Calculated properties

Q: What does r2SCAN give for Sc$_{2}$S$_{3}$ (C2/m, #12) (at 300 K)?
A: The frequency below which phonons contribute 50% of κ$_{L}$ is 70 cm⁻¹ and the frequency below which phonons contribute 90% of κ$_{L}$ is 177 cm⁻¹.

Q: What does r2SCAN give for ZrFe3Ge2 (P63/mmc)?
A: The average Bader volume of Zr is 15.1 Å^3, the average Bader volume of Fe is 12.2 Å^3 and the average Bader volume of Ge is 18.0 Å^3.

Q: What does r²SCAN+rVV10 with HSE06 band edges give for the point defect Mg$_\text{In}$ in InBa$_{2}$SbSe$_{5}$ (Cmc2$_{1}$, #36) (in the growth that favours it most) (remark: By its imaginary polar vibration the perfect crystal would distort at 0 K, and these numbers are for the undistorted form)?
A: The defect formation energy of the +1 charge state for E$_{F}$ at the valence band edge is 0.76 eV, the defect formation energy of the 0 charge state for E$_{F}$ at the valence band edge is 0.63 eV and the defect formation energy of the -1 charge state for E$_{F}$ at the valence band edge is 0.64 eV.

Q: What does HSE06+SOC give for the In$_{0.125}$Al$_{0.875}$As/In$_{0.3125}$Ga$_{0.6875}$P interface, strained to GaAs (110)?
A: The conduction band offset E$_{c}$(In$_{0.3125}$Ga$_{0.6875}$P) − E$_{c}$(In$_{0.125}$Al$_{0.875}$As) is 0.083 eV, the valence band offset E$_{v}$(In$_{0.125}$Al$_{0.875}$As) − E$_{v}$(In$_{0.3125}$Ga$_{0.6875}$P) is 0.028 eV, the calculated band gap of In$_{0.125}$Al$_{0.875}$As is 1.813 eV and the calculated band gap of In$_{0.3125}$Ga$_{0.6875}$P is 1.924 eV.

Q: What does r2SCAN give for SrAg (Pnma)?
A: The modulus of rigidity (G) is 14.2 GPa, the modulus of elasticity in tension is 36.8 GPa, the Poisson's coefficient ν is 0.30, the density ρ is 5.14 g/cm^3, the K is 30.2 GPa and the universal elastic anisotropy index is 0.28.
Measurements on SrAg (orthorhombic, Pnma) find a density of 5.13 g/cm³ (X-ray diffraction).

Task: estimate the HSE06 result for the (110) surface of SnCdAg$_{2}$Te$_{4}$ (I$\bar{4}$2m, #121) (top layer CdSnTe$_{2}$, then Ag$_{2}$Te$_{2}$, from the bulk band edges).
Answer: valence band maximum below the vacuum level 5.2 eV

Task: estimate the r2SCAN result for ZnAuMg (P$\bar{6}$2m, #189).
Answer: B$_{0}$ 90 GPa

Q: What does r²SCAN with HSE06 band edges give for HfGa3 on diamond(001) (remark: this method failed its lab check)?
A: The electron Schottky barrier is 3.61 eV and the hole Schottky barrier is 1.69 eV.

Q: What does r2SCAN give for NbTiN$_{4}$ (Cmcm, #63)?
A: The mean atomic volume is 11 Å3/atom.

Q: What does HSE06+D3(BJ) give for the point defect Se$_\text{Br}$ in NbOCl$_{2}$Br (C2, #5) (1 in 6) (remark: doubtful)?
A: The calculated largest E$_{g}$ near the Fermi energy is 1.548 eV.

Q: What does r2SCAN give for Si$_{4}$C$_{3}$Ge (P$\bar{4}$3m, #215) (-3% biaxial strain in the (001) plane)?
A: The strain energy E$_{s}$ is 24.43 meV/atom and the average in-plane normal stress (+ tensile, − compressive) is -10.64 GPa.

Task: estimate the r2SCAN result for KYSe$_{2}$O$_{6}$ (Pnma, #62).
Answer: hole Fröhlich coupling constant 6.88 and average LO phonon energy 45 meV